We ran r²SCAN+rVV10 on Ag2Te3S (space group Cc, no. 9) and found that its single-crystal elastic constant C46 is -7.2 GPa.
When P on Al's site in amorphous LaAlO3 (mean over sites) is calculated with HSE06 hybrid DFT (remark: this method failed its lab check; a learned potential made the glass), the (0/-) level relative to the valence band maximum is 4.92 eV, the (0/-) level's depth below the conduction band minimum is 0.35 eV, the (2+/0) level relative to the valence band maximum is 3.67 eV and the (2+/0) level's depth below the conduction band minimum is 1.60 eV.
We ran r²SCAN+rVV10 on Ba(OH)I·4H2O (space group P-1) (remark: without LO-TO splitting) and found that its ω_max(Γ) is 3698 1/cm.
When Cu9Pd2Li (space group P-3m1, no. 164) is calculated with GGA-PBEsol, the density of electronic states g(E) within roughly 0.4 eV on either side of the Fermi level is 0.321 states/eV per atom, the Hill shear modulus is 54.03 GPa, the isotropic Young's modulus in the Voigt–Reuss–Hill (VRH) scheme is 144.9 GPa, the maximum phonon frequency at Γ (simulation cell) is 414.3 1/cm, the ΔH_mix relative to PdCu3 (Pm-3m) and LiCu3 (Pm-3m) is -10.79 meV atom⁻¹ and the Poisson's ratio (Voigt–Reuss–Hill average) is 0.341.